First-principles data

With MS2, we obtain for rock-salt BaSe (Fm-3m) a conventional cell volume (Z = 4) of 290.6 Å³ and a volume per atom of 36.32 Å³.
Calculations on NaCl-type PYb with HSEsol yield a conventional cell volume of 172.8 Å³ and a number of formula units Z of 4.
Calculations on LaNbS4 (P-1) with r2SCAN+rVV10 yield a unit cell volume of 1298 Å³ and a number of atoms in the cell of 60.
With DFT (r2SCAN), we obtain for Co4Fe9Si3 (R-3m, No. 166) a cell volume V (hexagonal axes) of 530.9 Å³ and a number of formula units Z of 3.
Calculations on InGaS2 (P63mc) with PET-OMat-S+D3(BJ) (machine-learned potential) yield a cell volume V of 190.7 Å³, a number of formula units Z of 2 and a volume per atom of 23.83 Å³.
With DFT (r2SCAN), we obtain for CdLu2Pd2 (P4/mbm, No. 127) a unit cell volume of 209.1 Å³, a number of formula units Z of 2 and a volume per atom of 20.91 Å³.
Calculations on Co2Ga7Zn3 (C2/c, No. 15) with DFT (r2SCAN) yield a volume of the conventional unit cell of 762.2 Å³ and a number of atoms in the cell of 48.
With DFT (r2SCAN), we obtain for La2MgY (I4/mmm, No. 139) a unit cell volume (Z = 4) of 540.2 Å³.